orthorhombic Rh5Ti [#65], at p = 5 GPa by DFT-HSE06 => DOS near EF (about ±0.2 eV) 0.650 states/eV per atom